DFT results

When hexagonal Hf3Mn3Ge2Si in P-62m, No. 189 is calculated with r2SCAN, the log moment slope with log volume is 1.03 and the hydrostatic bulk modulus is 135 GPa.
We ran r2SCAN on tetragonal Y5Ge2Sb in I4/mcm, No. 140 and found that its log moment slope with log volume is -0.17 and its hydrostatic bulk modulus is 65.3 GPa.
When Fe4Co in R-3m is calculated with r2SCAN, the log moment slope with log volume is 0.44 and the hydrostatic bulk modulus is 191 GPa.
We ran r2SCAN on Ti3TaFe2 in P4/mmm and found that its log moment slope with log volume is 11.2 and its hydrostatic bulk modulus is 122 GPa.
We ran r2SCAN on monoclinic CaCrAl11 in C2/m, No. 12 and found that its log moment slope with log volume is 2.29 and its hydrostatic bulk modulus is 78.8 GPa.
When CoNbTe2 in P21/c is calculated with r²SCAN+rVV10, the log moment slope with log volume is 1.31 and the hydrostatic bulk modulus is 35.0 GPa.
When monoclinic Ti4Co2Al5 in P2/m, No. 10 is calculated with r2SCAN, the log moment slope with log volume is 3.41 and the hydrostatic bulk modulus is 124 GPa.
When CrSnSe4 in C2/m is calculated with r²SCAN+rVV10, the log moment slope with log volume is 0.45 and the hydrostatic bulk modulus is 37.3 GPa.